First-principles data

Mn2GeCl6 (C2/m) by HSE06 hybrid DFT → largest spin moment on one atom 4.574 μB
BaSn3 (R-3m) by r2SCAN meta-GGA → absorption of a small sphere in water (400 to 700 nm) 13 μm²/μm³, absorption of a small sphere in water (700 to 1350 nm) 4.5 μm²/μm³
C7H8BrCuNO (P-1) by r²SCAN+rVV10 → field gradient Vzz (N) -5.18 ×10²¹ V/m², field gradient's asymmetry (N) 0.00, quadrupole coupling size (N) 2.56 MHz, highest NQR line (N) 1.92 MHz, field gradient Vzz (Cu) -4.65 ×10²¹ V/m², field gradient's asymmetry (Cu) 0.30
Ca2Al2Se5 (P-3m1), under biaxial strain of +0.5% in the (0001) plane by HSE06+D3 → lowest optical phonon at the zone centre (negative if imaginary) 35.74 cm⁻¹